First-principles data

Crystal & Symmetry & Case & Theory & Volume per atom [Å³/atom] \\
\hline
Cd2Zn3S2Se3 & Imm2 & +1.5% biaxial strain in the (001) plane & r2SCAN+D4 & 24 \\